formula	symmetry	functional	result
UDy₂Ca₃N₆	C2/m	r²SCAN	mean Bader atomic volume of calcium 12.3 Å³; mean Bader atomic volume of dysprosium 14.1 Å³; mean Bader atomic volume of uranium 15.1 Å³; mean Bader atomic volume of nitrogen 16.1 Å³
Cu₂Rb₃CsAs₂	Pm	r2SCAN+rVV10	mean Bader atomic volume of cesium 37.0 Å³; mean Bader atomic volume of rubidium 28.9 Å³; mean Bader atomic volume of copper 23.4 Å³; mean Bader atomic volume of arsenic 39.2 Å³
Sc2ZrFe4Ge4	Immm	r²SCAN	mean Bader atomic volume of scandium 11.0 Å³; mean Bader atomic volume of zirconium 15.2 Å³; mean Bader atomic volume of iron 13.7 Å³; mean Bader atomic volume of germanium 20.3 Å³
NiMgPbO₄	Imma	r2SCAN+U	mean Bader atomic volume of lead 13.3 Å³; mean Bader atomic volume of magnesium 5.6 Å³; mean Bader atomic volume of nickel 9.0 Å³; mean Bader atomic volume of oxygen 14.4 Å³
Au₂PtPdBa₆	R3	r²SCAN	mean Bader atomic volume of barium 37.9 Å³; mean Bader atomic volume of palladium 45.9 Å³; mean Bader atomic volume of platinum 46.2 Å³; mean Bader atomic volume of gold 49.1 Å³
BaPt3P3	Pm-3n	r²SCAN	mean Bader atomic volume of barium 26.1 Å³; mean Bader atomic volume of platinum 22.7 Å³; mean Bader atomic volume of phosphorus 16.7 Å³
C₉H₈CuN₄O₃	P1̄	r2SCAN+rVV10	mean Bader atomic volume of copper 9.3 Å³; mean Bader atomic volume of carbon 10.0 Å³; mean Bader atomic volume of oxygen 14.4 Å³; mean Bader atomic volume of nitrogen 15.8 Å³; mean Bader atomic volume of hydrogen 6.0 Å³
Sc₄CSeS₂	P2/m	r²SCAN	mean Bader atomic volume of scandium 10.4 Å³; mean Bader atomic volume of carbon 19.5 Å³; mean Bader atomic volume of selenium 26.1 Å³; mean Bader atomic volume of sulfur 25.1 Å³
KBSe2	R-3c	r2SCAN+rVV10	mean Bader atomic volume of potassium 22.1 Å³; mean Bader atomic volume of boron 8.4 Å³; mean Bader atomic volume of selenium 39.5 Å³
Ni₄Y₂Ge₃Sb	P4̄m2	r²SCAN	mean Bader atomic volume of yttrium 15.4 Å³; mean Bader atomic volume of nickel 14.8 Å³; mean Bader atomic volume of germanium 18.3 Å³; mean Bader atomic volume of antimony 21.4 Å³
C16H12Cl2N4Zn	P-1	r2SCAN+rVV10	mean Bader atomic volume of zinc 11.7 Å³; mean Bader atomic volume of carbon 9.9 Å³; mean Bader atomic volume of nitrogen 14.6 Å³; mean Bader atomic volume of hydrogen 6.4 Å³; mean Bader atomic volume of chlorine 35.4 Å³
CrCs₃S₃	Cmce	r2SCAN+rVV10	mean Bader atomic volume of cesium 38.4 Å³; mean Bader atomic volume of chromium 11.5 Å³; mean Bader atomic volume of sulfur 36.2 Å³